Computed values

r2SCAN gives Y2MnPt7P3 in I-4m2 an EFG Vzz (Y) of -1.27 ×10²¹ V/m², an asymmetry parameter of the electric field gradient at Y of 0.66, an EFG Vzz (Mn) of -0.16 ×10²¹ V/m², an asymmetry parameter of the electric field gradient at Mn of 0.91, a Mn NQCC (absolute value) of 1.28 MHz and a max. NQR freq. (Mn) of 0.343 MHz. HSE06 predicts that C4Mo2TiZr(010) surface in C2/m, No. 12 (film 7.7 angstroms in thickness) has a work function Φ of 3.59 eV. r²SCAN+rVV10 gives an InGaO3(0001)/MgB9N(0001) stack an ideal work of separation of 2.49 J m⁻², a shortest interatomic distance across the interface of 1.42 Å and a dipole-induced potential shift at the interface of 1.37 eV. r2SCAN gives CuIr2Zn(110) surface in P4mm, No. 99 (film 7.7 angstroms in thickness) a density of electronic states g(E) within roughly 0.2 eV on either side of the Fermi level of 0.657 states/eV per atom. r²SCAN+rVV10 predicts that LiCdTeI in R3m has an energy above hull (E_hull) of 52 meV atom⁻¹, an atomisation energy per atom of 2.62 eV atom⁻¹, a density of 4.59 g/cm^3 and a formation energy with SOC of -0.878 eV atom⁻¹. r²SCAN+rVV10 with HSE06 band edges gives an Ag self-interstitial (Ag_i) in Ag2Se3Sn in Imm2, No. 44 a donor level (0/+) above Ev of 0.05 eV and a donor ionization energy (0/+) of 0.06 eV. r²SCAN+rVV10 gives BiFeO3 in P4mm (+1.2% uniaxial strain along [110]) a magnetic moment per atom of 0.00 μB/atom. In experiments on BiFeO3 (perovskite), the saturation moment per atom is 0.01 μB (in a saturating field, 5 K, weak ferromagnetism of canted antiferromagnet, epitaxial film, SQUID magnetometry). r2SCAN predicts that Ga2Sc in Imma, No. 74 has a superconducting gap Δ of 0.065 meV, a superconducting London penetration depth of 54 nm, a ξ of 1100 nm, an electronic heat capacity coefficient renormalised by electron-phonon coupling of 5.4 mJ/(K² mol of formula units), a N(EF) for both spins of 0.54 per eV per atom and an ωp of 4.4 eV. r2SCAN predicts that IrPdTiZn in I-4m2, No. 119 has a bulk modulus K of 209 GPa. r²SCANh gives BaSm2ZnO5 in Pnma (remark: 4f levels left out) a theoretical minimum vertical gap between the valence and conduction bands of 4.37 eV. r²SCAN shifted to the HSE06 gap predicts that Ag2F11La in Ibam, No. 72 has a theoretical absorption threshold measured from the band-gap energy of 0.23 eV, a photon energy at which the direct absorption coefficient reaches 10 μm⁻¹ of 3.78 eV, a coefficient of direct absorption for 589 nm light of 0.76 per μm and an ideal solar cell efficiency for a 0.5 μm thick absorber with direct absorption only of 13.4 %. r2SCAN gives Ga6Gd2Tc in Fm-3m, No. 225 a plasma energy ħω_p of 4.12 eV, a root mean square (RMS) electron velocity on the Fermi surface of 5.92 ×10⁵ m/s, a ρ·λ of 18.5 ×10⁻¹⁶ Ω m² and a degree of transport spin polarisation of -14 %. a dielectric-dependent hybrid + spin-orbit coupling predicts that CaZr0.75Sn0.25O3/barium titanate grown on BaTiO3(001) (remark: this method failed a lab check: barrier for electrons) has a conduction band offset (BaTiO3 relative to CaZr0.75Sn0.25O3) of -2.405 eV. r2SCAN gives Cu3VSeS3 in R3m a largest phonon frequency in the Brillouin zone of 457 cm⁻¹, a highest zone-centre LO frequency of 454 cm⁻¹, a phonon band centre of 221 cm⁻¹, a Debye temperature θD from the average phonon frequency of 423 K, a largest phonon band gap of 79 cm⁻¹ and a zero-point vibrational energy of 41.0 meV atom⁻¹. r²SCAN + spin-orbit coupling predicts that CuIn2PSe2 in I-4m2, No. 119 (remark: The undoped crystal's own electrons and holes change the coefficient by 10 μV/K or more up to 10¹⁸ per cm³ at 300 K, up to 10¹⁹ at 600 K and up to 10²⁰ at 900 K, and the second set's often at heavier doping and lower temperature too. Those values, of which some even have their sign reversed, hang on the gap, and on giving electrons and holes the same relaxation time. r2SCAN usually makes a gap too narrow) has a relaxation-time-normalized electrical conductivity of the undoped crystal parallel to the a axis at 300 K of 0.12 ×10¹⁸ per Ω m s, a relaxation-time-normalized electrical conductivity of the undoped crystal parallel to the a axis at 600 K of 0.84 ×10¹⁸ per Ω m s, a relaxation-time-normalized electrical conductivity of the undoped crystal parallel to the a axis at 900 K of 2.1 ×10¹⁸ per Ω m s, a conductivity-to-relaxation-time ratio (undoped, c direction, 600 K) of 0.87 ×10¹⁸ per Ω m s and a conductivity-to-relaxation-time ratio (undoped, c direction, 900 K) of 2.1 ×10¹⁸ per Ω m s. r2SCAN gives Y2LuFeO in P4/mmm (at 15 GPa) a cell parameter a of 4.535 Å, a c-axis length of 4.331 Å, a density of 7.915 g/cm^3, an average nearest-neighbour interatomic distance of 2.400 Å and a Fe-site bond length averaged over the 12 nearest neighbours of 3.159 Å. r2SCAN predicts that MnTiW2 in P4/nmm, No. 129 has a stiffness matrix element C11 of 380 GPa, a stiffness matrix element C12 of 215 GPa, a stiffness matrix element C13 of 169 GPa, a stiffness matrix element C33 of 421 GPa, a stiffness matrix element C44 of 89.4 GPa and a stiffness matrix element C66 of 118 GPa. r²SCANh predicts that Sr24UW7N32 in P1 (no spin) has a density of 5.66 g/cm^3. r2SCAN predicts that the 119Sn Mössbauer spectrum of Y2Pd4ZnSn3 in P-4m2 has a ⟨δ⟩ relative to CaSnO3 or SnO2 of 1.63 mm/s. r2SCAN predicts that Ba3Cu2Al2F16 in P21 has an energy above hull (E_hull) of 0.0 meV atom⁻¹, an atomisation energy per atom of 5.04 eV atom⁻¹ and a density of 4.82 g/cm^3. r²SCAN+D3(BJ)-ATM gives As replacing S (As_S) (site 2 of 3) in Hf3S3Se7Sn2 in P3m1, No. 156 (1/9 substitution) a theoretical HOMO-LUMO energy gap ΔEHL of 0.000 eV. r2SCAN gives Al4CoGdSi2 in P4/mmm, No. 123 a Gd 5d partial density of states at the Fermi level per eV per Gd atom of 0.30, a Gd 4f partial density of states at the Fermi level per eV per Gd atom of 0.088, a Co 3d partial density of states at the Fermi level per eV per Co atom of 0.12, an Al 3p partial density of states at the Fermi level per eV per Al atom of 0.14 and a Si 3p partial density of states at the Fermi level per eV per Si atom of 0.17. PET-OMat-S (machine-learned potential) gives Co2GaHf2InIr2 in P-4m2, No. 115 a min. optical phonon freq. at Γ (imag. as negative) of 81.03 cm⁻¹. r2SCAN gives Hg replacing Cu (Hg_Cu) in CuBC4N4 (copper(I) tetracyanoborate) in P-43m, No. 215 (1/4 substitution) a cell parameter a of 5.549 Å, a mean dopant–neighbour distance over the 4 closest atoms of 2.515 Å and a relative variation of the volume per atom of 9.277 %.